Simulation summary

Task: estimate the r²SCAN+U+rVV10 result for Tl3VBr7 (space group C2).
Answer: unscreened plasma frequency 0.54 eV, rms band velocity at the Fermi level 1.85 ×10⁵ m/s, interconnect figure of merit ρλ 336 ×10⁻¹⁶ Ω m², smallest intraband plasma frequency 0.32 eV, maximum Drude plasma frequency 0.71 eV and figure of merit ρλ along the optimal transport axis 207 ×10⁻¹⁶ Ω m²

Q: What does r²SCAN give for Ca2Pt8P (space group Amm2)?
A: The unscreened plasma frequency is 3.70 eV, the rms band velocity at the Fermi level is 4.87 ×10⁵ m/s, the interconnect figure of merit ρλ is 18.6 ×10⁻¹⁶ Ω m², the smallest intraband plasma frequency is 2.65 eV, the maximum Drude plasma frequency is 4.76 eV and the figure of merit ρλ along the optimal transport axis is 11.5 ×10⁻¹⁶ Ω m².

Task: estimate the r²SCAN result for KEu4F10 (space group I4/m).
Answer: unscreened plasma frequency 0.23 eV, rms band velocity at the Fermi level 0.14 ×10⁵ m/s, interconnect figure of merit ρλ 140 ×10⁻¹⁶ Ω m², smallest intraband plasma frequency 0.21 eV, maximum Drude plasma frequency 0.27 eV and figure of merit ρλ along the optimal transport axis 107 ×10⁻¹⁶ Ω m²

Q: What does r²SCAN give for WAl (space group Fd-3m)?
A: The unscreened plasma frequency is 2.95 eV, the rms band velocity at the Fermi level is 5.30 ×10⁵ m/s and the interconnect figure of merit ρλ is 33.6 ×10⁻¹⁶ Ω m².

Task: estimate the r²SCAN result for LaIrAsO (space group P4/nmm).
Answer: unscreened plasma frequency 3.21 eV, rms band velocity at the Fermi level 5.05 ×10⁵ m/s, interconnect figure of merit ρλ 24.2 ×10⁻¹⁶ Ω m², smallest intraband plasma frequency 0.71 eV, maximum Drude plasma frequency 3.91 eV and figure of merit ρλ along the optimal transport axis 16.5 ×10⁻¹⁶ Ω m²

Q: What does r²SCAN give for CuAu14Al (space group Amm2)?
A: The unscreened plasma frequency is 6.75 eV, the rms band velocity at the Fermi level is 10.3 ×10⁵ m/s, the interconnect figure of merit ρλ is 11.7 ×10⁻¹⁶ Ω m², the smallest intraband plasma frequency is 6.55 eV, the maximum Drude plasma frequency is 7.01 eV and the figure of merit ρλ along the optimal transport axis is 10.9 ×10⁻¹⁶ Ω m².

Q: What does r²SCAN give for Y3PdAu2In3 (space group P-62m)?
A: The unscreened plasma frequency is 3.75 eV, the rms band velocity at the Fermi level is 5.31 ×10⁵ m/s, the interconnect figure of merit ρλ is 19.3 ×10⁻¹⁶ Ω m², the smallest intraband plasma frequency is 2.63 eV, the maximum Drude plasma frequency is 5.32 eV and the figure of merit ρλ along the optimal transport axis is 9.76 ×10⁻¹⁶ Ω m².

Task: estimate the r²SCAN result for Y2AgAu4Ga3 (space group P-4m2).
Answer: unscreened plasma frequency 5.45 eV, rms band velocity at the Fermi level 6.87 ×10⁵ m/s, interconnect figure of merit ρλ 11.9 ×10⁻¹⁶ Ω m², smallest intraband plasma frequency 4.48 eV, maximum Drude plasma frequency 5.87 eV and figure of merit ρλ along the optimal transport axis 10.1 ×10⁻¹⁶ Ω m²

Q: What does r²SCAN give for Ca19Ag8N7 (space group Fm-3m)?
A: The unscreened plasma frequency is 2.03 eV, the rms band velocity at the Fermi level is 2.56 ×10⁵ m/s and the interconnect figure of merit ρλ is 32.9 ×10⁻¹⁶ Ω m².

Task: estimate the r²SCAN result for Ti2PdIn (space group P4/mmm).
Answer: unscreened plasma frequency 3.52 eV, rms band velocity at the Fermi level 4.19 ×10⁵ m/s, interconnect figure of merit ρλ 17.6 ×10⁻¹⁶ Ω m², smallest intraband plasma frequency 2.53 eV, maximum Drude plasma frequency 3.92 eV and figure of merit ρλ along the optimal transport axis 14.0 ×10⁻¹⁶ Ω m²

Q: What does r²SCAN give for CaMgIn (space group I4/mmm)?
A: The unscreened plasma frequency is 4.23 eV, the rms band velocity at the Fermi level is 5.81 ×10⁵ m/s, the interconnect figure of merit ρλ is 17.2 ×10⁻¹⁶ Ω m², the smallest intraband plasma frequency is 3.59 eV, the maximum Drude plasma frequency is 4.51 eV and the figure of merit ρλ along the optimal transport axis is 15.6 ×10⁻¹⁶ Ω m².

Q: What does r²SCAN give for SrRu4P12 (space group Im-3)?
A: The unscreened plasma frequency is 1.79 eV, the rms band velocity at the Fermi level is 3.04 ×10⁵ m/s and the interconnect figure of merit ρλ is 54.6 ×10⁻¹⁶ Ω m².

Q: What does r²SCAN+rVV10 give for La6Ag2ON (space group P2_1/c)?
A: The unscreened plasma frequency is 1.95 eV, the rms band velocity at the Fermi level is 2.34 ×10⁵ m/s, the interconnect figure of merit ρλ is 33.2 ×10⁻¹⁶ Ω m², the smallest intraband plasma frequency is 1.89 eV, the maximum Drude plasma frequency is 1.99 eV and the figure of merit ρλ along the optimal transport axis is 31.7 ×10⁻¹⁶ Ω m².

Task: estimate the r²SCAN+rVV10 result for Ba2LaAl2P4 (space group C2/m).
Answer: unscreened plasma frequency 2.35 eV, rms band velocity at the Fermi level 3.68 ×10⁵ m/s, interconnect figure of merit ρλ 39.7 ×10⁻¹⁶ Ω m², smallest intraband plasma frequency 1.34 eV, maximum Drude plasma frequency 3.44 eV and figure of merit ρλ along the optimal transport axis 20.8 ×10⁻¹⁶ Ω m²

Q: What does r²SCAN give for TiAuZn6 (space group P4/mmm)?
A: The unscreened plasma frequency is 4.93 eV, the rms band velocity at the Fermi level is 6.42 ×10⁵ m/s, the interconnect figure of merit ρλ is 14.5 ×10⁻¹⁶ Ω m², the smallest intraband plasma frequency is 3.59 eV, the maximum Drude plasma frequency is 5.48 eV and the figure of merit ρλ along the optimal transport axis is 12.4 ×10⁻¹⁶ Ω m².

Task: estimate the r²SCAN result for TaNbSn (space group I4mm).
Answer: unscreened plasma frequency 4.10 eV, rms band velocity at the Fermi level 5.73 ×10⁵ m/s, interconnect figure of merit ρλ 17.9 ×10⁻¹⁶ Ω m², smallest intraband plasma frequency 3.91 eV, maximum Drude plasma frequency 4.45 eV and figure of merit ρλ along the optimal transport axis 15.4 ×10⁻¹⁶ Ω m²